DFT results

Calculations on Ti<sub>3</sub>Rb<sub>4</sub>F<sub>12</sub> [I4/mmm] with r2SCAN+U (remark: the magnetic order is undecided) yield a magnetic moment of 2.00 μB/formula unit. Calculations on Co2NiSn [P4/mmm] with HSE06 (remark: doubtful: it relaxed to a cell whose proportions differ from the given one's by over 8%; another spin order may be lower) yield a magnetic moment of 3.68 μB/formula unit.